First-principles data

With r2SCAN, we obtain for RbLa5O5Te3 (P4/nmm) a unit cell volume of 672.8 Å³ and a number of formula units Z of 2. With MACE-MPA-0 (machine-learned potential), we obtain for PbTi2SnO6 (P4mm) (remark: doubtful: it relaxed to a cell whose proportions differ from the given one's by over 8%) a unit cell volume (10 atoms) of 145.6 Å³. Calculations on CdZnO2 (R3m) with PBEsol yield a unit cell volume (hexagonal axes, 12 atoms) of 165.4 Å³. Calculations on Pb2TeS (R-3m) with r2SCAN yield a unit cell volume (hexagonal axes) of 366.4 Å³ and a number of formula units Z of 3. With rev-vdW-DF2, we obtain for PtGa2Cl6 (Fm-3m) a unit cell volume of 875.9 Å³ and a number of formula units Z of 4. With HISS, we obtain for Sc2Rh4SnGe (P4/nmm) a unit cell volume of 245.4 Å³ and a number of atoms in the cell of 16. Calculations on Nb5VMo6Si4 (C2) with PBEsol yield a unit cell volume (Z = 2) of 477.9 Å³. Calculations on NbW4Co5 (P4/mmm) with r2SCAN-L yield a unit cell volume (10 atoms) of 133.8 Å³. Calculations on Ti6SnPb (F4132) with r2SCAN yield a unit cell volume of 1161 Å³ and a number of atoms in the cell of 64. Calculations on ZrCu3S4 (I-42m) with PET-MAD-S 1.6 (machine-learned potential) yield a unit cell volume of 305.4 Å³, a number of atoms in the cell of 16 and a volume per atom of 19.09 Å³. With PBEsol, we obtain for Cu3AgPd5 (I-4m2) a unit cell volume (18 atoms) of 283.1 Å³. Calculations on FeGaO2(OH)2 (Fdd2) with r2SCAN+U yield a unit cell volume (64 atoms) of 514.6 Å³.